Simulation summary

At the DFT-r2SCAN level, C13H18F3NO4 (P21) shows a r2SCAN gap without the coupling of 4.31 eV.

According to rVV10, As2SSe2 (R-3m) has a bulk modulus of 43 GPa.

At the r2SCAN with HSE06 band edges level, strontium monogermanide/6H-SiC(0001) (remark: this method failed its lab check) shows an electron barrier of 0.37 eV and a hole barrier of 2.54 eV.

According to DFT-r2SCAN, Ni2C (P-3m1) has a volume of 10 Å³/atom.

At the r2SCAN+rVV10 with HSE06 band edges level, P41212 tellurium dioxide (100) deposited on Fm-3m yttrium nitride (100) shows a valence offset (film less substrate) of -1.65 eV and a conduction offset (film less substrate) of 1.41 eV.

At the DFT-PBEsol level, ordered Hg0.5Zn0.5Se (Pmc21) (same cell size and shape as HgCdSe2) shows a theoretical band gap of 0.0 eV.

According to DFT-PBEsol, Al_As^{×} (site 3 of 7) in Ga7AlAs7Sb (R3m) (48 atoms/cell) has a theoretical gap between filled and empty levels of 0.000 eV.

At the DFT-r2SCAN level, Zn4Ta2O9 (P-1) shows an elastic constant (C24) of 20.8 GPa, an elastic constant (C25) of 10.7 GPa, an elastic constant (C26) of -16.1 GPa, an elastic constant (C34) of 2.2 GPa, an elastic constant (C35) of 9.8 GPa and an elastic constant (C36) of -5.7 GPa.

At the r2SCAN + spin-orbit coupling level, C9H14O3 (P-1) shows a valence spin splitting of 0.00 meV, a valence spin splitting coefficient α of 0.00 eV Å, a conduction spin splitting of 0.00 meV and a conduction spin splitting coefficient α of 0.00 eV Å.

According to DFT-r2SCAN, Sc5Cu4Ag (P4/mmm) has a states at the Fermi level of 0.64 per eV per atom.

At the DFT-HSE06 level, LaSc2Ga3 (P4/mmm) (ε_biax = -0.8% in the (001) plane) shows a lowest optical phonon at the zone centre (negative if imaginary) of 78.24 cm⁻¹.

At the DFT (LDA) level, Ca3Ag2 (P4/mbm) (remark: doubtful: it includes the strain energy of another functional's geometry) shows a formation energy of -0.3 eV/atom.

At the r2SCAN+rVV10 level, Sr2Sn(OH)8 (P21/c) shows a formation energy of -1.7 eV/atom.

At the DFT-r2SCAN level, LaRhPdGe2 (P4/nmm) shows a nearest neighbours (Rh–Ge) of 2.49 Å, a nearest neighbours (Pd–Ge) of 2.53 Å and a nearest neighbours (La–Pd) of 3.25 Å.

According to r2SCAN+rVV10, C9H5O5Re (P-1) has an electrons per atom (filled shells, O 2p) of 4.5 and a band centre from the valence band top (filled shells, O 2p) of -4.99 eV.

According to DFT (LDA), interstitial N in Ti5Si (R32) has a binding energy of one added N atom of 3.04 eV, a volume that one added N atom takes up of 4.4 Å³ and a change of the cell's net moment with one N atom added of 0.00 μB.

According to DFT-r2SCAN, Y3ScSe4 (Cmmm) has a nearest neighbours (Sc–Se) of 2.79 Å and a nearest neighbours (Y–Se) of 2.85 Å.

At the r2SCAN+rVV10 with HSE06 band edges level, Pb on Se's site in rock-salt PbSe (Fm-3m) shows a transition level above valence band (+1/0) of 0.33 eV, a transition level below conduction band (+1/0) of 0.39 eV, a transition level above valence band (0/-1) of 0.49 eV, a transition level below conduction band (0/-1) of 0.23 eV, a transition level above valence band (-1/-2) of 0.50 eV and a transition level below conduction band (-1/-2) of 0.22 eV.

According to r2SCAN+U, MgPuF5 (C2/c) has a field gradient Vzz (Mg) of -1.27 ×10²¹ V/m², a field gradient's asymmetry (Mg) of 0.68, a quadrupole coupling size (Mg) of 6.10 MHz and a highest NQR line (Mg) of 1.70 MHz.

According to r2SCAN+U, CoNb3(PO4)6 (P1) has a mean Bader basin volume (Co) of 7.3 Å³, a mean Bader basin volume (Nb) of 8.8 Å³, a mean Bader basin volume (P) of 2.8 Å³ and a mean Bader basin volume (O) of 16.3 Å³.

According to r2SCAN+rVV10, Rb2AgRhCl6 (Fm-3m) has a gap slope with pressure of 11.5 meV/GPa, a theoretical gap slope with log volume of -0.47 eV, a theoretical least direct gap slope with log volume of -0.47 eV and a hydrostatic bulk modulus of 40.8 GPa.

At the DFT-r2SCAN level, the (100) face of AgZrO(AsO4) (C2/c) (outermost layer O, subsurface O and AgZrOAs) shows an outer atoms move out from slab middle (O) of 0.05 Å.

At the DFT-r2SCAN level, YScIrO6 (P-31c) shows a largest spin moment within a sphere of 1.13 μB.

At the DFT-r2SCAN level, K2CdO2 (Pbcn) shows a shear modulus of 18 GPa and a Young's modulus of 48 GPa.

At the DFT-r2SCAN level, GdCo3Pt2 (P6/mmm) shows a net magnetic moment of 2.2 μB/atom.

At the HSE06 + spin-orbit coupling level, the junction between ZnxCd1−xS (x = 0.1875) and gallium arsenide on GaAs(110) (remark: this method failed a lab check: barrier for electrons) shows an electron barrier from the first layer into the second of 0.476 eV.

According to LDA+U, VMoF6 (R-3) (remark: doubtful: it relaxed to a cell whose proportions differ from the given one's by over 8%; without LO-TO splitting) has a highest zone-center phonon frequency of 545 cm-1.

According to r2SCAN+rVV10, Ba3Al2Se6 (C2/c) has a bulk modulus of 34 GPa.

According to DFT-r2SCAN, Sc5Rh6Zn (Immm) has an interband ε2 (3 eV) of 8.4 and an interband ε2 (5 eV) of 15.

According to r2SCAN+rVV10, the molybdenum(110)–lithium phosphate (010) interface (remark: this method failed a lab check: a work of adhesion's change between two substrates) has a work of separation of 0.73 J/m², a work of adhesion (at most twice the metal's surface energy) of 0.73 J/m² and a contact angle of 142 degrees.

At the optB86b-vdW level, ZrTiGe2O8 (I-4) (+2.4% biaxial strain in the (001) plane, other dimensions held) shows a hole mass (harmonic mean over directions) of 0.987 m_e.

At the r2SCAN+U+rVV10 level, MnAl2Br2Cl6 (C2/m) shows a theoretical band gap of 4.5 eV.